## InCo6Ti5 [Cmmm]
r2SCAN meta-GGA results
magnetization: 0.36 T
spin polarization at EF: 96 %

## Eu5B3O9Cl [C2221]
r2SCAN meta-GGA results
magnetization: 1.57 T